Computed values

vacancy-ordered double perovskite cesium hexabromotellurate(IV), n-type conduction / r²SCAN + SOC / S at carrier concentration 1e+18 cm⁻³ and T = 600 K: -606 uV/K / S at carrier concentration 1e+19 cm⁻³ and T = 600 K: -409 uV/K / S at carrier concentration 1e+20 cm⁻³ and T = 600 K: -218 uV/K / S at carrier concentration 1e+21 cm⁻³ and T = 600 K: -63 uV/K
antiperovskite CSc₃Tl / r2SCAN / interband part of Im ε(ω) at a photon energy of 0.5 eV: 21 / interband part of Im ε(ω) at a photon energy of 0.75 eV: 17 / interband part of Im ε(ω) at a photon energy of 1 eV: 14 / interband part of Im ε(ω) at a photon energy of 1.25 eV: 13 / interband part of Im ε(ω) at a photon energy of 1.5 eV: 13 / interband part of Im ε(ω) at a photon energy of 2 eV: 20